ZnIn2GeN4 (I-42m) / derived from AMSET without the carriers' screening of phonons (r2SCAN's bands fitted to HSE06's, with spin-orbit coupling), and from the phonons' Boltzmann equation (r2SCAN) / n-type zT_max at 600 K with κ_lat extrapolated from 300 K: 0.0148